Calculated properties

Zr4B2SbS [P-6m2]
functional: r2SCAN+SOC
unit cell volume (Z = 1): 142.4 Å³

CuW [P4/mmm]
functional: PW91
unit-cell volume: 28.17 Å³
number of formula units Z: 1

LaYO4 [Cm]
functional: OFR2
unit cell volume (12 atoms): 166.1 Å³

LiRh2NiC [P4/mmm]
functional: LDA
volume of the unit cell: 57.58 Å³
number of atoms in the cell: 5
volume per atom: 11.52 Å³

YAg4Zn2 [I4/mmm]
functional: r2SCAN+rVV10
unit-cell volume (Z = 2): 248.9 Å³
volume per atom: 17.78 Å³

Ni3Co2O6 [C2/m]
functional: r2SCAN+U
unit cell volume: 204.6 Å³
number of formula units Z: 2

RbNbOF4 [C2]
functional: r²SCAN
volume of the conventional unit cell: 227.6 Å³
number of formula units Z: 2

Cs2HfCl6 [Fm-3m]
functional: PBE
volume of the conventional unit cell (Z = 4): 1245 Å³